Calculations on a neutral Ti-on-V antisite (site 3 of 3) in TiV3O6 [R3m] (30-atom cell, from the pure elements) with r2SCAN+D3(BJ) (remark: doubtful: it includes the strain energy of another functional's geometry) yield a formation energy E_f of -1.39 eV.

Calculations on the neutral V(Ti) defect (site 3 of 3) in Ti₃Ta₂Nb₂Ru₇ [Pm, no. 6] (28-atom cell, μ_i = μ_i(pure element)) with SevenNet-l3i5 (machine-learned potential) yield a formation energy E_f of 1.98 eV.

With r2SCAN, we obtain for a neutral B vacancy in LiBC4N4 [P-43m] (B-rich) a formation energy E_f of 4.36 eV.

With r2SCAN, we obtain for the neutral V(B) defect in FeCo₁₀B₃ [Fm3̄m, no. 225] (in the boron-rich limit) a formation energy E_f of 1.50 eV.

With optB88-vdW, we obtain for the neutral V(Mo) defect (next to 4 Se and 2 Te) in WMoSe₂Te₂ [Pmm2, no. 25] (24-atom cell, μ_i = μ_i(pure element)) a formation energy E_f of 3.87 eV.

With MACE-MPA-0+D3(BJ) (machine-learned potential), we obtain for the neutral V(In) defect (site 1 of 3) in In₃Ga₂N₅ [Cm, no. 8] (30-atom cell, μ_i = μ_i(pure element)) a formation energy E_f of 5.83 eV.

Calculations on the neutral W(Mo) defect in W₂MoN₃ [P6̄m2, no. 187] (24-atom cell, μ_i = μ_i(pure element)) with PBEsol yield a formation energy E_f of 0.49 eV.

With r2SCAN-L, we obtain for the neutral V(Te) defect (site 7 of 10) in Nb₃Te₅ [P1, no. 1] (32-site supercell, μ_Te at the Te-rich limit) (remark: doubtful: it includes the strain energy of another functional's geometry) a formation energy E_f of 2.81 eV.

With r2SCAN+rVV10+SOC, we obtain for a neutral Se vacancy in Ta3WS6Se2 [Imm2] (24-atom cell, from the pure elements) (remark: doubtful: it includes the strain energy of another functional's geometry) a formation energy E_f of 2.27 eV.

With HSE06, we obtain for the neutral V(Ca) defect (site 2 of 2) in CaPtAs [P6̄m2, no. 187] (36-atom cell, μ_i = μ_i(pure element)) (remark: doubtful: it includes the strain energy of another functional's geometry) a formation energy E_f of 4.32 eV.

With SCAN, we obtain for the neutral V(P) defect (site 3 of 3) in GaAl₅P₃As₃ [Pmm2, no. 25] (24-atom cell, μ_i = μ_i(pure element)) (remark: doubtful: it includes the strain energy of another functional's geometry) a formation energy E_f of 3.88 eV.

With r2SCAN, we obtain for the neutral V(Zn) defect in BaZnCr₂O₈ [R3̄, no. 148] (48-atom cell, μ_i = μ_i(pure element)) a formation energy E_f of 7.60 eV.